When Ba2Ni2In (space group R-3m) (at 1 GPa) is calculated with r2SCAN, the volume is 31.8 Å3/atom.
When Ba5ScSe6 (space group C2/m) is calculated with r²SCAN+rVV10, the volume is 32.6 Å3/atom.
When BaSrMo2O8 (space group I-4m2) is calculated with r²SCAN-L, the volume is 17.9 Å3/atom.
We ran r²SCAN+U on Li5Cr2V3O10 (space group P-1) and found that its volume is 8.8 Å3/atom.